Crystal & Space group & Functional & Total magnetic moment per atom [Bohr magnetons per atom] \\
\hline
rhombohedral Cs$_{10}$Si$_{4}$Te$_{3}$ & R3m & r2SCAN & 0.00 \\